Calculated properties

1. ordered Sc1.5Al0.5N (P63/mmc): PBEsol calculated density 3.69 g/cc, energy relative to the most stable decomposition products 34 meV atom⁻¹, density of states at the Fermi level 0.37 per eV per atom
2. amorphous Cu56Y21Si15Al8: r2SCAN (remark: a learned potential made the glass) mass density (ρ) 6.23 g/cc
3. Sc3Ni2AuSnSb2 (P3m1): r2SCAN calculated density 7.48 g/cc, energy relative to the most stable decomposition products 36 meV atom⁻¹, atomisation energy per atom 4.57 eV/atom
4. barium hafnium sulfide (Pnma): r2SCAN+rVV10 calculated density 5.62 g/cc, atomisation energy per atom 5.79 eV/atom
5. C15 ZrIr2: r2SCAN calculated density 15.69 g/cc, energy relative to the most stable decomposition products 117 meV atom⁻¹, atomisation energy per atom 7.39 eV/atom, density of states at the Fermi level 0.88 per eV per atom
6. Sr2Ce2O5 (Pbam): r2SCAN calculated density 5.81 g/cc, energy relative to the most stable decomposition products 31 meV atom⁻¹, atomisation energy per atom 6.18 eV/atom
7. InIrO4 (P2/c): r2SCAN calculated density 8.72 g/cc, energy relative to the most stable decomposition products 81 meV atom⁻¹, atomisation energy per atom 4.65 eV/atom, density of states at the Fermi level 0.37 per eV per atom
8. amorphous Hf58Ta33Zr9 oxide: r2SCAN+rVV10 (remark: a learned potential made the glass) mass density (ρ) 8.579 g/cc, elastic modulus 132.647 GPa, average cation coordination number 6.266, mean bond length 2.072 Å, energy of formation -3.472 eV/atom
9. BaSrSiO4 (P21/m): r2SCAN calculated density 4.72 g/cc, energy relative to the most stable decomposition products 67 meV atom⁻¹, atomisation energy per atom 6.07 eV/atom
10. Ti8Re (I4/mmm): PBEsol calculated density 6.476 g/cc, mean NN distance 2.689 Å, cell parameter a 9.710 Å, unit cell dimension c 3.096 Å, d_avg (Ti site to first-shell neighbours) 2.883 Å
11. C32H24N2O8Rh2 (C2/m): r2SCAN+rVV10 calculated density 1.63 g/cc
12. FeNi4SbTe2 (Pc): r2SCAN calculated density 7.47 g/cc, energy relative to the most stable decomposition products 96 meV atom⁻¹, atomisation energy per atom 3.92 eV/atom, density of states at the Fermi level 0.55 per eV per atom
13. AgNiPS4 (P-1): r2SCAN+rVV10 calculated density 3.88 g/cc, energy relative to the most stable decomposition products 59 meV atom⁻¹, atomisation energy per atom 3.73 eV/atom
14. Co–Zr–Cr metallic glass (73 at.% Co, 20 at.% Zr and 7 at.% Cr): r2SCAN (remark: a learned potential made the glass) mass density (ρ) 8.10 g/cc
15. ordered Ge0.5Sn0.5Te2 (Cmc21): r2SCAN+rVV10 calculated density 6.152 g/cc, mean NN distance 2.773 Å, cell parameter a 4.169 Å, lattice constant b 15.35 Å, unit cell dimension c 11.84 Å, average distance from the Ge site to its 8 nearest neighbors 3.167 Å
16. a-Sb–Te (58 at.% Sb and 42 at.% Te): r2SCAN+rVV10 (remark: a learned potential made the glass) mass density (ρ) 6.025 g/cc, elastic modulus 25.064 GPa, mean coordination number ⟨r⟩ 2.793, mean bond length 2.910 Å, energy of formation 0.046 eV/atom
17. KMgAs (P4/nmm): r2SCAN+rVV10 calculated density 2.92 g/cc, energy relative to the most stable decomposition products -125 meV atom⁻¹, atomisation energy per atom 2.79 eV/atom
18. Ca2HgZnSe4 (I-42m): r2SCAN calculated density 4.53 g/cc, energy relative to the most stable decomposition products 210 meV atom⁻¹, atomisation energy per atom 3.26 eV/atom
19. La2ZnInSe5 (Cmc21): r2SCAN+rVV10 calculated density 6.27 g/cc
20. a-Sn–Ge–Sb–Se (10 at.% Sn, 10 at.% Ge, 22 at.% Sb and 58 at.% Se): r2SCAN+rVV10 (remark: a learned potential made the glass) mass density (ρ) 5.115 g/cc, elastic modulus 20.9 GPa, mean coordination number ⟨r⟩ 2.70, mean bond length 2.616 Å, energy of formation -0.232 eV/atom
21. TiMoPt2 (Pmma): r2SCAN calculated density 14.57 g/cc, energy relative to the most stable decomposition products 38 meV atom⁻¹, atomisation energy per atom 6.12 eV/atom, density of states at the Fermi level 0.40 per eV per atom
22. Y2TiO5 (Cmc21): r2SCAN calculated density 4.36 g/cc, energy relative to the most stable decomposition products 118 meV atom⁻¹, atomisation energy per atom 7.00 eV/atom
23. Nb4RuAlN2 (P-6m2): r2SCAN calculated density 7.844 g/cc, mean NN distance 2.323 Å, cell parameter a 3.067 Å, unit cell dimension c 13.72 Å, average distance from the Nb site to its 3 nearest neighbors 2.161 Å
24. Sc2IrO6 (P321): r2SCAN calculated density 5.97 g/cc, energy relative to the most stable decomposition products 25 meV atom⁻¹, atomisation energy per atom 6.02 eV/atom
25. SrHfO3 (P63/mmc): r2SCAN calculated density 7.250 g/cc, mean NN distance 2.167 Å, cell parameter a 5.851 Å, unit cell dimension c 14.56 Å, d_avg (Sr site to first-shell neighbours) 2.873 Å [measured: SrHfO3 (perovskite): density 7.74 g/cm³ (from unit-cell volume)]
26. KNaSb2Se4 (P2/c): r2SCAN+rVV10 calculated density 4.41 g/cc, energy relative to the most stable decomposition products 7 meV atom⁻¹, atomisation energy per atom 3.08 eV/atom
27. a-Hf0.52Al0.35Ti0.13Ox: r2SCAN+rVV10 (remark: a learned potential made the glass) mass density (ρ) 7.09 g/cc
28. Cu2V2Te3 (P63/mmc): r2SCAN calculated density 6.77 g/cc, energy relative to the most stable decomposition products 114 meV atom⁻¹, atomisation energy per atom 3.72 eV/atom
29. Sr2TiPt4Ga3 (P-4m2): r2SCAN calculated density 10.2 g/cc
30. Sb4O4Se3 (Amm2): r2SCAN calculated density 6.25 g/cc, energy relative to the most stable decomposition products 223 meV atom⁻¹, atomisation energy per atom 3.37 eV/atom
31. In3GaN4 (Cm): r2SCAN calculated density 6.74 g/cc, energy relative to the most stable decomposition products 46 meV atom⁻¹, atomisation energy per atom 3.83 eV/atom
32. Ag2GeTe2S (Cmc21): r2SCAN+rVV10 calculated density 5.80 g/cc, energy relative to the most stable decomposition products 57 meV atom⁻¹, atomisation energy per atom 3.16 eV/atom